Computed values

BaSn2As2 [R-3m]; r²SCAN+rVV10; n(Ba 5p) per atom summed over filled states: 6.0; mean energy of the filled barium 5p states measured from the Fermi level: -14.26 eV; n(Sn 5s) per atom summed over filled states: 1.6; mean energy of the filled tin 5s states measured from the Fermi level: -7.00 eV; n(Sn 5p) per atom summed over filled states: 2.2; n(As 4s) per atom summed over filled states: 1.7
MgMnAu14 [P4/mmm], neutral Au monovacancy (V_Au) (site 2 of 5), 32 atoms/cell; BEEF-vdW; electronic DOS in a window of about ±0.4 eV centered on the Fermi energy: 0.355 states/eV per atom; spin polarisation of the electronic states near the Fermi level: -16.31 %; M_tot per cell: 9.037 Bohr magnetons; maximum local spin moment: 4.153 Bohr magnetons